Computed values

With r2SCAN meta-GGA, we obtain for tetragonal ordered Hf4GaSi0.5Ge0.5 (P422) an enthalpy of formation of -0.6 eV/atom. With r2SCAN meta-GGA, we obtain for monoclinic intermetallic Pd5Pt5Cu2 (C2/m) an enthalpy of formation of -0.1 eV/atom. With r2SCAN meta-GGA, we obtain for Rh2O3(II) an enthalpy of formation of -0.9 eV/atom. When Rh2O3 (phase not stated) is measured, the formation enthalpy is -383 kJ/mol (298 K). With r²SCAN+rVV10, we obtain for SeS2 (P1) an enthalpy of formation of 0.1 eV/atom. With r2SCAN meta-GGA, we obtain for tetragonal Cu2RhTi2Ge2Si2 (P4/nmm) an enthalpy of formation of -0.5 eV/atom. Calculations on orthorhombic niobium tungsten hafnium oxide Nb2WHfO8 (Cmmm) with r2SCAN meta-GGA yield an enthalpy of formation of -2.7 eV/atom. With r2SCAN meta-GGA, we obtain for cubic thallium calcium cadmium fluoride Tl4CaCd3F12 (Im-3m) an enthalpy of formation of -2.5 eV/atom. Calculations on orthorhombic palladium boride Pd3B (Pnma) with r2SCAN meta-GGA yield an enthalpy of formation of -0.3 eV/atom. Calculations on triclinic C6H7NS (P-1) with r²SCAN+rVV10 yield an enthalpy of formation of 0.0 eV/atom. Calculations on orthorhombic RbH2PO2 (Pnma) with r²SCAN+rVV10 yield an enthalpy of formation of -1.5 eV/atom. Calculations on T-NbYO4 with MACE-MPA-0 (machine-learned potential) yield an enthalpy of formation of -3.3 eV/atom. With r2SCAN meta-GGA, we obtain for monoclinic intermetallic VW2Al8 (C2/m) an enthalpy of formation of -0.2 eV/atom. With r2SCAN meta-GGA, we obtain for monoclinic potassium iron oxide K3FeO3 (C2/m) an enthalpy of formation of -1.6 eV/atom. With r2SCAN meta-GGA, we obtain for hexagonal intermetallic LaPtIn (P-62m) an enthalpy of formation of -1.1 eV/atom. Calculations on cubic zirconium rhodium antimonide ZrRhSb (F-43m) with DFT (PBEsol) yield an enthalpy of formation of -1.0 eV/atom. Calculations on orthorhombic Ca2SrSiCl2 (Immm) with r2SCAN meta-GGA (remark: doubtful: it includes the strain energy of another functional's geometry) yield an enthalpy of formation of -1.6 eV/atom.